Computed values

cubic InLiSc2 (Fm-3m, no. 225) | a learned potential, quasi-harmonic to first order, on a structure that the potential relaxed and DFT didn't | mean linear thermal expansion at 300 K by a learned potential 12.4 10⁻⁶/K | mean linear thermal expansion from 300 to 1000 K by a learned potential 13.1 10⁻⁶/K | mean Grüneisen parameter at 300 K by a learned potential 1.25 | thermal pressure coefficient at 300 K by a learned potential 2.24 MPa/K | thermal expansion along a at 300 K by a learned potential 12.4 10⁻⁶/K | thermal expansion along b at 300 K by a learned potential 12.4 10⁻⁶/K
MgNi4O5 (I4/m) | PET-OMat, quasi-harmonic to first order (on a structure that the potential relaxed and DFT didn't) | mean linear thermal expansion at 300 K by a learned potential 10.1 10⁻⁶/K | mean linear thermal expansion from 300 to 1000 K by a learned potential 11.7 10⁻⁶/K | thermal expansion along a at 300 K by a learned potential 9.7 10⁻⁶/K | thermal expansion along b at 300 K by a learned potential 9.7 10⁻⁶/K | thermal expansion along c at 300 K by a learned potential 10.9 10⁻⁶/K
rhombohedral B6UW2 (R-3m, no. 166) | PET-OMat, quasi-harmonic to first order, on a structure that the potential relaxed and DFT didn't | mean linear thermal expansion at 300 K by a learned potential 4.2 10⁻⁶/K | mean linear thermal expansion from 300 to 1000 K by a learned potential 5.6 10⁻⁶/K | mean Grüneisen parameter at 300 K by a learned potential 1.35 | thermal pressure coefficient at 300 K by a learned potential 3.67 MPa/K | thermal expansion along a at 300 K by a learned potential 3.6 10⁻⁶/K | thermal expansion along b at 300 K by a learned potential 3.6 10⁻⁶/K
orthorhombic Ag2BaCu2S3 (Cmcm, no. 63) | a learned potential, quasi-harmonic to first order, on a structure that the potential relaxed and DFT didn't | mean linear thermal expansion at 300 K by a learned potential 19.8 10⁻⁶/K | mean Grüneisen parameter at 300 K by a learned potential 1.72 | thermal pressure coefficient at 300 K by a learned potential 3.43 MPa/K | thermal expansion along a at 300 K by a learned potential 11.7 10⁻⁶/K | thermal expansion along b at 300 K by a learned potential 26.6 10⁻⁶/K | thermal expansion along c at 300 K by a learned potential 20.9 10⁻⁶/K
orthorhombic Al2CeNi (Cmcm, no. 63) | PET-OMat, quasi-harmonic to first order (on a structure that the potential relaxed and DFT didn't) | mean linear thermal expansion at 300 K by a learned potential 8.1 10⁻⁶/K | mean Grüneisen parameter at 300 K by a learned potential 0.79 | thermal expansion along a at 300 K by a learned potential 10.8 10⁻⁶/K | thermal expansion along b at 300 K by a learned potential -10.6 10⁻⁶/K | thermal expansion along c at 300 K by a learned potential 24.2 10⁻⁶/K
orthorhombic BaP3Pd5 (Cmcm, no. 63) | a learned potential, quasi-harmonic to first order, on a structure that the potential relaxed and DFT didn't | mean linear thermal expansion at 300 K by a learned potential 13.1 10⁻⁶/K | mean linear thermal expansion from 300 to 1000 K by a learned potential 13.7 10⁻⁶/K | mean Grüneisen parameter at 300 K by a learned potential 2.27 | thermal pressure coefficient at 300 K by a learned potential 5.13 MPa/K | thermal expansion along a at 300 K by a learned potential 17.9 10⁻⁶/K | thermal expansion along b at 300 K by a learned potential 12.8 10⁻⁶/K
rhombohedral Al2As7La6 (R-3, no. 148) | PET-OMat, quasi-harmonic to first order (on a structure that the potential relaxed and DFT didn't) | mean linear thermal expansion at 300 K by a learned potential 11.4 10⁻⁶/K | mean linear thermal expansion from 300 to 1000 K by a learned potential 11.7 10⁻⁶/K | thermal expansion along a at 300 K by a learned potential 8.5 10⁻⁶/K | thermal expansion along b at 300 K by a learned potential 8.5 10⁻⁶/K | thermal expansion along c at 300 K by a learned potential 17.3 10⁻⁶/K
KInTe2 (I4/mcm) | PET-OMAD, quasi-harmonic to first order (on a structure that the potential relaxed and DFT didn't) | mean linear thermal expansion at 300 K by a learned potential 18.4 10⁻⁶/K | mean Grüneisen parameter at 300 K by a learned potential 0.85 | thermal expansion along a at 300 K by a learned potential 16.8 10⁻⁶/K | thermal expansion along b at 300 K by a learned potential 16.8 10⁻⁶/K | thermal expansion along c at 300 K by a learned potential 21.5 10⁻⁶/K
hexagonal InSrTl (P6_3mc, no. 186) | PET-OMAD, quasi-harmonic to first order (on a structure that the potential relaxed and DFT didn't) | mean linear thermal expansion at 300 K by a learned potential 25.4 10⁻⁶/K | mean Grüneisen parameter at 300 K by a learned potential 1.78 | thermal expansion along a at 300 K by a learned potential 17.8 10⁻⁶/K | thermal expansion along b at 300 K by a learned potential 17.8 10⁻⁶/K | thermal expansion along c at 300 K by a learned potential 40.6 10⁻⁶/K
orthorhombic NbSnTa (Cmcm, no. 63) | a learned potential, quasi-harmonic to first order, on a structure that the potential relaxed and DFT didn't | mean linear thermal expansion at 300 K by a learned potential 7.3 10⁻⁶/K | mean linear thermal expansion from 300 to 1000 K by a learned potential 7.5 10⁻⁶/K | mean Grüneisen parameter at 300 K by a learned potential 1.75 | thermal pressure coefficient at 300 K by a learned potential 3.70 MPa/K | thermal expansion along a at 300 K by a learned potential 6.2 10⁻⁶/K | thermal expansion along b at 300 K by a learned potential 8.6 10⁻⁶/K
PaTc2Si (Fm-3m) | PET-OMat, quasi-harmonic to first order (on a structure that the potential relaxed and DFT didn't) | mean linear thermal expansion at 300 K by a learned potential 11.0 10⁻⁶/K | mean linear thermal expansion from 300 to 1000 K by a learned potential 11.3 10⁻⁶/K | mean Grüneisen parameter at 300 K by a learned potential 2.58 | thermal expansion along a at 300 K by a learned potential 11.0 10⁻⁶/K | thermal expansion along b at 300 K by a learned potential 11.0 10⁻⁶/K | thermal expansion along c at 300 K by a learned potential 11.0 10⁻⁶/K
orthorhombic BrCu5Te2 (Pnma, no. 62) | a learned potential, quasi-harmonic to first order, on a structure that the potential relaxed and DFT didn't | mean linear thermal expansion at 300 K by a learned potential 16.8 10⁻⁶/K | mean Grüneisen parameter at 300 K by a learned potential 1.16 | thermal pressure coefficient at 300 K by a learned potential 2.48 MPa/K | thermal expansion along a at 300 K by a learned potential 11.4 10⁻⁶/K | thermal expansion along b at 300 K by a learned potential 32.8 10⁻⁶/K | thermal expansion along c at 300 K by a learned potential 6.3 10⁻⁶/K
orthorhombic B4OsSr (Cmmm, no. 65) | a learned potential, quasi-harmonic to first order, on a structure that the potential relaxed and DFT didn't | mean linear thermal expansion at 300 K by a learned potential 6.3 10⁻⁶/K | mean linear thermal expansion from 300 to 1000 K by a learned potential 7.9 10⁻⁶/K | mean Grüneisen parameter at 300 K by a learned potential 1.35 | thermal pressure coefficient at 300 K by a learned potential 3.49 MPa/K | thermal expansion along a at 300 K by a learned potential 6.9 10⁻⁶/K | thermal expansion along b at 300 K by a learned potential 5.9 10⁻⁶/K
tetragonal AsCrO4 (P-42_1m, no. 113) | PET-OMat, quasi-harmonic to first order (on a structure that the potential relaxed and DFT didn't) | mean linear thermal expansion at 300 K by a learned potential 7.3 10⁻⁶/K | mean linear thermal expansion from 300 to 1000 K by a learned potential 9.2 10⁻⁶/K | thermal expansion along a at 300 K by a learned potential 10.0 10⁻⁶/K | thermal expansion along b at 300 K by a learned potential 10.0 10⁻⁶/K | thermal expansion along c at 300 K by a learned potential 1.7 10⁻⁶/K
hexagonal Sn4Zr5 (P6_3/mcm, no. 193) | a learned potential, quasi-harmonic to first order, on a structure that the potential relaxed and DFT didn't | mean linear thermal expansion at 300 K by a learned potential 9.8 10⁻⁶/K | mean linear thermal expansion from 300 to 1000 K by a learned potential 10.1 10⁻⁶/K | mean Grüneisen parameter at 300 K by a learned potential 1.83 | thermal pressure coefficient at 300 K by a learned potential 3.32 MPa/K | thermal expansion along a at 300 K by a learned potential 9.5 10⁻⁶/K | thermal expansion along b at 300 K by a learned potential 9.5 10⁻⁶/K
MgAl2S4 (I-42m) | PET-OMAD, quasi-harmonic to first order (on a structure that the potential relaxed and DFT didn't) | mean linear thermal expansion at 300 K by a learned potential 4.6 10⁻⁶/K | mean linear thermal expansion from 300 to 1000 K by a learned potential 5.6 10⁻⁶/K | mean Grüneisen parameter at 300 K by a learned potential 0.34 | thermal expansion along a at 300 K by a learned potential 10.2 10⁻⁶/K | thermal expansion along b at 300 K by a learned potential 10.2 10⁻⁶/K | thermal expansion along c at 300 K by a learned potential -6.7 10⁻⁶/K
cubic MgRhSn (F-43m, no. 216) | a learned potential, quasi-harmonic to first order, on a structure that the potential relaxed and DFT didn't | mean linear thermal expansion at 300 K by a learned potential 10.3 10⁻⁶/K | mean linear thermal expansion from 300 to 1000 K by a learned potential 10.8 10⁻⁶/K | mean Grüneisen parameter at 300 K by a learned potential 1.56 | thermal pressure coefficient at 300 K by a learned potential 3.09 MPa/K | thermal expansion along a at 300 K by a learned potential 10.3 10⁻⁶/K | thermal expansion along b at 300 K by a learned potential 10.3 10⁻⁶/K
corundum-type Co2O3 | PET-OMAD, quasi-harmonic to first order (on a structure that the potential relaxed and DFT didn't) | mean linear thermal expansion at 300 K by a learned potential 5.4 10⁻⁶/K | mean linear thermal expansion from 300 to 1000 K by a learned potential 7.4 10⁻⁶/K | thermal expansion along a at 300 K by a learned potential 4.1 10⁻⁶/K | thermal expansion along b at 300 K by a learned potential 4.1 10⁻⁶/K | thermal expansion along c at 300 K by a learned potential 8.0 10⁻⁶/K
cubic CuF6K2Li (Fm-3m, no. 225) | a learned potential, quasi-harmonic to first order, on a structure that the potential relaxed and DFT didn't | mean linear thermal expansion at 300 K by a learned potential 30.7 10⁻⁶/K | mean Grüneisen parameter at 300 K by a learned potential 1.74 | thermal pressure coefficient at 300 K by a learned potential 5.06 MPa/K | thermal expansion along a at 300 K by a learned potential 30.7 10⁻⁶/K | thermal expansion along b at 300 K by a learned potential 30.7 10⁻⁶/K | thermal expansion along c at 300 K by a learned potential 30.7 10⁻⁶/K
cubic Os7Si6U4 (Im-3m, no. 229) | PET-OMat, quasi-harmonic to first order (on a structure that the potential relaxed and DFT didn't) | mean linear thermal expansion at 300 K by a learned potential 6.7 10⁻⁶/K | mean linear thermal expansion from 300 to 1000 K by a learned potential 7.1 10⁻⁶/K | mean Grüneisen parameter at 300 K by a learned potential 1.81 | thermal expansion along a at 300 K by a learned potential 6.7 10⁻⁶/K | thermal expansion along b at 300 K by a learned potential 6.7 10⁻⁶/K | thermal expansion along c at 300 K by a learned potential 6.7 10⁻⁶/K
rhombohedral Rh2Te3 (R-3c, no. 167) | PET-OMAD, quasi-harmonic to first order (on a structure that the potential relaxed and DFT didn't) | mean linear thermal expansion at 300 K by a learned potential 8.1 10⁻⁶/K | thermal expansion along a at 300 K by a learned potential 16.5 10⁻⁶/K | thermal expansion along b at 300 K by a learned potential 16.5 10⁻⁶/K | thermal expansion along c at 300 K by a learned potential -8.7 10⁻⁶/K
trigonal Ga7Li5Pd4Zn2 (P-3m1, no. 164) | a learned potential, quasi-harmonic to first order, on a structure that the potential relaxed and DFT didn't | mean linear thermal expansion at 300 K by a learned potential 23.8 10⁻⁶/K | mean Grüneisen parameter at 300 K by a learned potential 2.19 | thermal pressure coefficient at 300 K by a learned potential 5.86 MPa/K | thermal expansion along a at 300 K by a learned potential 24.4 10⁻⁶/K | thermal expansion along b at 300 K by a learned potential 24.4 10⁻⁶/K | thermal expansion along c at 300 K by a learned potential 22.4 10⁻⁶/K
LaNiAsN (P4/nmm) | a learned potential, quasi-harmonic to first order, on a structure that the potential relaxed and DFT didn't | mean linear thermal expansion at 300 K by a learned potential 9.9 10⁻⁶/K | mean linear thermal expansion from 300 to 1000 K by a learned potential 10.6 10⁻⁶/K | mean Grüneisen parameter at 300 K by a learned potential 1.78 | thermal pressure coefficient at 300 K by a learned potential 4.15 MPa/K | thermal expansion along a at 300 K by a learned potential 12.7 10⁻⁶/K | thermal expansion along b at 300 K by a learned potential 12.7 10⁻⁶/K
orthorhombic B2K3O6Sc (Pnnm, no. 58) | a learned potential, quasi-harmonic to first order, on a structure that the potential relaxed and DFT didn't | mean linear thermal expansion at 300 K by a learned potential 8.4 10⁻⁶/K | mean Grüneisen parameter at 300 K by a learned potential 0.94 | thermal pressure coefficient at 300 K by a learned potential 2.05 MPa/K | thermal expansion along a at 300 K by a learned potential -0.6 10⁻⁶/K | thermal expansion along b at 300 K by a learned potential 24.1 10⁻⁶/K | thermal expansion along c at 300 K by a learned potential 1.8 10⁻⁶/K